Simulation summary

AgCs<sub>2</sub>ClF<sub>8</sub> in No. 71 by DFT (r2SCAN) → calculated band gap 1.87 eV
Cu<sub>9</sub>Y<sub>3</sub>Ba<sub>6</sub>O<sub>20</sub> in No. 2 by hybrid DFT (HSE06) → sizes of the largest moments within atomic spheres (Cu) 0.68 μB
LaCuInGa2 in Imm2 by DFT (r2SCAN) → formation energy -0.56 eV per atom
VNbRa<sub>2</sub>O<sub>6</sub> in No. 139 by r²SCAN+U → distance to the next valence band of its spin 0.00 eV
cubic ScNiBi(110) on tetragonal CuInS<sub>2</sub>(110) by r²SCAN+rVV10 → work of separation 1.34 J/m², shortest distance across 2.26 Å, interface dipole -0.999 eV
melt-quenched amorphous Al<sub>2</sub>MgO<sub>4</sub>, F interstitial defect, mean over sites by DFT (r2SCAN) (remark: the same calculation in HSE06 failed its lab check; a learned potential made the glass) → transition level above valence band (0/-1) 0.13 eV
Cu<sub>2</sub>EuNaF<sub>8</sub> in No. 97, at 300 K by DFT (r2SCAN) → lattice thermal conductivity (a) 2.0 W/(m K), lattice thermal conductivity (b) 2.0 W/(m K), lattice thermal conductivity (c) 2.4 W/(m K)
RbYZnS3 in Cmcm by r²SCAN+rVV10 shifted to the HSE06 gap → onset of direct absorption at 1 per μm 3.79 eV, calculated onset above band gap 0.15 eV, onset of direct absorption at 10 per μm 4.36 eV, direct absorption at 589 nm 0.00 per μm, efficiency of an ideal solar cell 0.5 μm thick by direct absorption 0.3 %
P-4m2 InGaAs2(100) [zincblende (110)] on P42/mnm GeO2(110) by r²SCAN+rVV10 with HSE06 band edges → valence offset (film less substrate) 2.78 eV, conduction offset (film less substrate) -0.412 eV
film of hexagonal BN(0001) on cubic CdS(110) by r²SCAN+rVV10 with HSE06 band edges → valence offset (film less substrate) 0.0270 eV, conduction offset (film less substrate) 3.43 eV
Mn<sub>5</sub>Cd<sub>2</sub>Te<sub>7</sub> in No. 160, on the lattice of Cd2Zn5Te7 by DFT (r2SCAN) → largest spin moment on one atom 4.577 μB
Fr2PuBr6 in P-3m1 by r²SCAN+rVV10 → energy above hull 6 meV/atom, density 5.81 g/cm³, formation energy with spin-orbit coupling -1.890 eV/atom